Calculations on intermetallic Y3Zn2In (space group P4/mmm) with DFT (PBEsol) yield a cell volume V of 138.3 Å³, a number of formula units Z of 1 and a volume per atom of 23.05 Å³. Calculations on Cu2GeSiAs4 (space group I-42m) with hybrid DFT (HSE06) yield a cell volume V (16 atoms) of 331.8 Å³. With DFT (r2SCAN), we obtain for BaYO4B (space group P-6m2) a cell volume V of 100.3 Å³, a number of formula units Z of 1 and a volume per atom of 14.33 Å³. With DFT (r2SCAN), we obtain for Bi (space group P63/mmc) a cell volume V (2 atoms) of 62.30 Å³. With DFT (r2SCAN), we obtain for the lithium barium gallium oxide LiBa2GaO4 (space group Cmc21) a cell volume V (Z = 4) of 495.4 Å³ and a volume per atom of 15.48 Å³. With DFT (LDA), we obtain for CsNaMg2As2 (space group P4mm) a cell volume V (6 atoms) of 163.4 Å³. Calculations on the tungsten vanadium tin sulfide W2VSnS8 (space group P3m1) with r2SCAN+rVV10 yield a cell volume V of 232.0 Å³ and a number of formula units Z of 1. Calculations on the tantalum niobium phosphide Ta2Nb3P5 (space group C2/m) with DFT (PBEsol) yield a cell volume V of 317.9 Å³, a number of atoms in the cell of 20 and a volume per atom of 15.90 Å³. Calculations on Ga2Al2P2AsSb (space group Pmm2) with PBEsol+D3(BJ)-ATM+SOC yield a cell volume V of 178.1 Å³ and a number of atoms in the cell of 8. Calculations on Cd3SeTe2 (space group P-3m1) with DFT (r2SCAN) yield a cell volume V of 316.8 Å³ and a number of formula units Z of 2. With MEAM (force field), we obtain for intermetallic FeCo2Ni (space group P4/mmm) a cell volume V of 45.21 Å³ and a number of atoms in the cell of 4. Calculations on NbTaSi2As2 (space group P4mm) with r2SCAN+SOC yield a cell volume V of 96.83 Å³, a number of formula units Z of 1 and a volume per atom of 16.14 Å³. Calculations on the sodium chloride NaCl with optB88-vdW yield a cell volume V (Z = 4) of 176.5 Å³. Calculations on the palladium silicide Pd3Si4 (space group R-3m) with PET-MAD-S 1.6 (machine-learned potential) yield a cell volume V (hexagonal axes) of 330.6 Å³, a number of atoms in the cell of 21 and a volume per atom of 15.74 Å³. With DFT (r2SCAN), we obtain for BaGaGeH (space group P3m1) a cell volume V of 85.84 Å³ and a number of atoms in the cell of 4. With rVV10, we obtain for MoW2S5Te (space group Cm) a cell volume V of 364.3 Å³ and a number of atoms in the cell of 18. With PET-OMat-S (machine-learned potential), we obtain for Cr2Hf4CN (space group P-3m1) a cell volume V of 125.2 Å³ and a number of formula units Z of 1. Calculations on Sn2Ge5C (space group P1) with DFT (PBEsol) yield a cell volume V of 176.9 Å³, a number of atoms in the cell of 8 and a volume per atom of 22.11 Å³. Calculations on intermetallic MoIrCuAl6 (space group I4mm) with DFT (r2SCAN) yield a cell volume V (18 atoms) of 306.2 Å³. With DFT (r2SCAN), we obtain for the magnesium cadmium zinc oxide Mg2CdZnO4 (space group Pm) a cell volume V of 103.2 Å³ and a number of atoms in the cell of 8. With DFT (LDA), we obtain for Y2SnSe4 (space group C2/m) a cell volume V of 389.0 Å³, a number of atoms in the cell of 14 and a volume per atom of 27.79 Å³. Calculations on the silver cadmium oxide Ag2CdO4 (space group I41/a) with PET-OMat-S+D3(BJ) (machine-learned potential) yield a cell volume V (Z = 4) of 351.1 Å³. With hybrid DFT (HSE06), we obtain for intermetallic Au7Ni (space group I4/mmm) a cell volume V of 267.4 Å³, a number of formula units Z of 2 and a volume per atom of 16.72 Å³. With r2SCAN+rVV10, we obtain for KAs2F7 (space group Imm2) a cell volume V of 310.8 Å³ and a number of formula units Z of 2. Calculations on Al2GaP2As (space group I-4m2) with r2SCAN+D3(BJ) yield a cell volume V of 252.8 Å³, a number of formula units Z of 2 and a volume per atom of 21.07 Å³. Calculations on GaAlPAs (space group Pmm2) with DFT (PBEsol) yield a cell volume V (4 atoms) of 86.08 Å³. With DFT (r2SCAN), we obtain for Y5Ir4Si14 (space group P21/c) a cell volume V of 797.6 Å³, a number of formula units Z of 2 and a volume per atom of 17.34 Å³. Calculations on the magnesium cadmium lead oxide MgCdPb2O4 (space group P4mm) with r2SCAN+rVV10 yield a cell volume V of 127.6 Å³, a number of formula units Z of 1 and a volume per atom of 15.94 Å³. Calculations on Cs4PtO4 (space group C2/m) with DFT (PBEsol) yield a cell volume V of 422.4 Å³ and a number of atoms in the cell of 18. Calculations on the iron aluminum germanide Fe3AlGe (space group Pm-3m) with DFT (PBEsol) yield a cell volume V of 78.02 Å³, a number of formula units Z of 1 and a volume per atom of 15.60 Å³. Calculations on SnNTe (space group P21/c) with r2SCAN+rVV10 yield a cell volume V (Z = 4) of 386.4 Å³ and a volume per atom of 32.20 Å³. Calculations on the sodium chromium sulfide NaCrS2 (space group P-3m1) with hybrid DFT (HSE06) yield a cell volume V (Z = 1) of 71.98 Å³.